First-principles data

Q: What does DFT (r2SCAN) give for W₅Ge₃ (I4/mcm) (600 K)?
A: The cubic anharmonic force as a percentage of the harmonic force at classical thermal displacements is 19, the percentage share of four-phonon interactions in the scattering of heat-conducting phonons is 10 and the percentage contribution of tunneling to thermal conductivity is 14.

Q: What does DFT (r2SCAN) give for Cu₂HgSiSeS₃ (Cm) (300 K)?
A: The cubic anharmonic force as a percentage of the harmonic force at classical thermal displacements is 22, the percentage share of four-phonon interactions in the scattering of heat-conducting phonons is 27 and the percentage contribution of tunneling to thermal conductivity is 9.

Q: What does r²SCAN+U give for AgMgNiF₆ (C2/c) (300 K)?
A: The cubic anharmonic force as a percentage of the harmonic force at classical thermal displacements is 22, the percentage share of four-phonon interactions in the scattering of heat-conducting phonons is 7 and the percentage contribution of tunneling to thermal conductivity is 11.

Task: estimate the DFT (r2SCAN) result for LaCrO₄(OH) (P2₁/c) (300 K).
Answer: cubic anharmonic force as a percentage of the harmonic force at classical thermal displacements 16

Task: estimate the DFT (r2SCAN) result for LaBiO3 (Pnma) (at 600 K).
Answer: cubic anharmonic force as a percentage of the harmonic force at classical thermal displacements 26, percentage share of four-phonon interactions in the scattering of heat-conducting phonons 14 and percentage contribution of tunneling to thermal conductivity 28

Task: estimate the DFT (r2SCAN) result for TbPO4 (I41/amd) (at 600 K).
Answer: cubic anharmonic force as a percentage of the harmonic force at classical thermal displacements 18, percentage share of four-phonon interactions in the scattering of heat-conducting phonons 10 and percentage contribution of tunneling to thermal conductivity 5

Q: What does DFT (r2SCAN) give for MgS₂ (Pa3̄) (600 K)?
A: The cubic anharmonic force as a percentage of the harmonic force at classical thermal displacements is 26, the percentage share of four-phonon interactions in the scattering of heat-conducting phonons is 14 and the percentage contribution of tunneling to thermal conductivity is 8.

Task: estimate the r²SCAN+rVV10 result for WTe₂ (tungsten ditelluride) (P6̄m2) (600 K).
Answer: cubic anharmonic force as a percentage of the harmonic force at classical thermal displacements 20, percentage share of four-phonon interactions in the scattering of heat-conducting phonons 7 and percentage contribution of tunneling to thermal conductivity 1

Task: estimate the DFT (r2SCAN) result for Mg2NF (I41/amd) (at 300 K).
Answer: cubic anharmonic force as a percentage of the harmonic force at classical thermal displacements 14, percentage share of four-phonon interactions in the scattering of heat-conducting phonons 17 and percentage contribution of tunneling to thermal conductivity 4

Q: What does DFT (r2SCAN) give for Bi₁₂NbO₂₀ (I23) (300 K)?
A: The cubic anharmonic force as a percentage of the harmonic force at classical thermal displacements is 18, the percentage share of four-phonon interactions in the scattering of heat-conducting phonons is 11 and the percentage contribution of tunneling to thermal conductivity is 39.

Task: estimate the DFT (r2SCAN) result for La4Al2O9 (P21/c) (at 600 K).
Answer: cubic anharmonic force as a percentage of the harmonic force at classical thermal displacements 21, percentage share of four-phonon interactions in the scattering of heat-conducting phonons 16 and percentage contribution of tunneling to thermal conductivity 49

Task: estimate the DFT (r2SCAN) result for Mg₂TaN₃ (C2/c) (600 K).
Answer: cubic anharmonic force as a percentage of the harmonic force at classical thermal displacements 19, percentage share of four-phonon interactions in the scattering of heat-conducting phonons 7 and percentage contribution of tunneling to thermal conductivity 6

Task: estimate the r²SCAN+rVV10 result for Ba₃LaS₄ (P2/c) (600 K).
Answer: cubic anharmonic force as a percentage of the harmonic force at classical thermal displacements 26, percentage share of four-phonon interactions in the scattering of heat-conducting phonons 19 and percentage contribution of tunneling to thermal conductivity 5

Task: estimate the DFT (r2SCAN) result for Ba2ZrTiN4 (P4mm) (at 300 K).
Answer: cubic anharmonic force as a percentage of the harmonic force at classical thermal displacements 14, percentage share of four-phonon interactions in the scattering of heat-conducting phonons 7 and percentage contribution of tunneling to thermal conductivity 3

Q: What does DFT (r2SCAN) give for MgGeP₂ (magnesium germanium phosphide) (I4̄2d) (300 K)?
A: The cubic anharmonic force as a percentage of the harmonic force at classical thermal displacements is 17, the percentage share of four-phonon interactions in the scattering of heat-conducting phonons is 7 and the percentage contribution of tunneling to thermal conductivity is 1.

Task: estimate the DFT (r2SCAN) result for BeCdGe₂As₄ (I4̄) (600 K).
Answer: cubic anharmonic force as a percentage of the harmonic force at classical thermal displacements 23, percentage share of four-phonon interactions in the scattering of heat-conducting phonons 18 and percentage contribution of tunneling to thermal conductivity 1

Task: estimate the r²SCAN+U result for Mg₃ZnV₈O₁₆ (C2) (600 K).
Answer: cubic anharmonic force as a percentage of the harmonic force at classical thermal displacements 23, percentage share of four-phonon interactions in the scattering of heat-conducting phonons 7 and percentage contribution of tunneling to thermal conductivity 7

Task: estimate the DFT (r2SCAN) result for Sc₄BCl₆ (Pbam) (300 K).
Answer: cubic anharmonic force as a percentage of the harmonic force at classical thermal displacements 18, percentage share of four-phonon interactions in the scattering of heat-conducting phonons 6 and percentage contribution of tunneling to thermal conductivity 3

Task: estimate the DFT (r2SCAN) result for Ba₅Au₂O₈ (I4/mmm) (600 K).
Answer: cubic anharmonic force as a percentage of the harmonic force at classical thermal displacements 26, percentage share of four-phonon interactions in the scattering of heat-conducting phonons 23 and percentage contribution of tunneling to thermal conductivity 31

Task: estimate the DFT (r2SCAN) result for CuZn₂F₈ (C2/m) (300 K).
Answer: cubic anharmonic force as a percentage of the harmonic force at classical thermal displacements 21, percentage share of four-phonon interactions in the scattering of heat-conducting phonons 23 and percentage contribution of tunneling to thermal conductivity 19

Q: What does DFT (r2SCAN) give for DyTiO₃Cl (C2/m) (300 K)?
A: The cubic anharmonic force as a percentage of the harmonic force at classical thermal displacements is 15, the percentage share of four-phonon interactions in the scattering of heat-conducting phonons is 7 and the percentage contribution of tunneling to thermal conductivity is 10.

Q: What does r²SCAN+U+rVV10 give for CdI2-type titanium dichloride (300 K)?
A: The cubic anharmonic force as a percentage of the harmonic force at classical thermal displacements is 23, the percentage share of four-phonon interactions in the scattering of heat-conducting phonons is 10 and the percentage contribution of tunneling to thermal conductivity is 1.

Q: What does DFT (r2SCAN) give for Fe₁₃Ge₃ (Pm3̄m) (600 K)?
A: The cubic anharmonic force as a percentage of the harmonic force at classical thermal displacements is 21 and the percentage share of four-phonon interactions in the scattering of heat-conducting phonons is 10.

Q: What does r²SCAN+rVV10 give for BiIn₂Se₄I (Pnma) (300 K)?
A: The cubic anharmonic force as a percentage of the harmonic force at classical thermal displacements is 19, the percentage share of four-phonon interactions in the scattering of heat-conducting phonons is 15 and the percentage contribution of tunneling to thermal conductivity is 20.

Task: estimate the DFT (r2SCAN) result for CaTaAsO6 (P-31c) (at 600 K).
Answer: cubic anharmonic force as a percentage of the harmonic force at classical thermal displacements 18, percentage share of four-phonon interactions in the scattering of heat-conducting phonons 8 and percentage contribution of tunneling to thermal conductivity 16

Task: estimate the r²SCAN+rVV10 result for AgGaSnSe₄ (I4̄) (600 K).
Answer: cubic anharmonic force as a percentage of the harmonic force at classical thermal displacements 28, percentage share of four-phonon interactions in the scattering of heat-conducting phonons 32 and percentage contribution of tunneling to thermal conductivity 11

Q: What does DFT (r2SCAN) give for Sr₂YCu₂AlO₇ (Ima2) (300 K)?
A: The cubic anharmonic force as a percentage of the harmonic force at classical thermal displacements is 17, the percentage share of four-phonon interactions in the scattering of heat-conducting phonons is 9 and the percentage contribution of tunneling to thermal conductivity is 22.

Q: What does r²SCAN+rVV10 give for SnGe3S4 (Pm) (at 300 K)?
A: The cubic anharmonic force as a percentage of the harmonic force at classical thermal displacements is 19, the percentage share of four-phonon interactions in the scattering of heat-conducting phonons is 8 and the percentage contribution of tunneling to thermal conductivity is 3.

Q: What does DFT (r2SCAN) give for cubic thoria (300 K)?
A: The cubic anharmonic force as a percentage of the harmonic force at classical thermal displacements is 12, the percentage share of four-phonon interactions in the scattering of heat-conducting phonons is 3 and the percentage contribution of tunneling to thermal conductivity is 2.

Q: What does DFT (r2SCAN) give for Na₂Mg₂P₃O₉N (P2₁3) (300 K)?
A: The cubic anharmonic force as a percentage of the harmonic force at classical thermal displacements is 13, the percentage share of four-phonon interactions in the scattering of heat-conducting phonons is 15 and the percentage contribution of tunneling to thermal conductivity is 26.

Task: estimate the DFT (r2SCAN) result for CuZn2AlS4 (I-42m) (at 600 K).
Answer: cubic anharmonic force as a percentage of the harmonic force at classical thermal displacements 28, percentage share of four-phonon interactions in the scattering of heat-conducting phonons 24 and percentage contribution of tunneling to thermal conductivity 4

Task: estimate the DFT (r2SCAN) result for SrTa₄O₁₁ (P6₃22) (300 K).
Answer: cubic anharmonic force as a percentage of the harmonic force at classical thermal displacements 13, percentage share of four-phonon interactions in the scattering of heat-conducting phonons 19 and percentage contribution of tunneling to thermal conductivity 30